| compound | symmetry | functional | unit-cell volume (14 atoms) [Å³] |
|---|---|---|---|
| monoclinic Y<sub>2</sub>Mo<sub>2</sub>C<sub>3</sub> | C2/m | r2SCAN | 207.8 |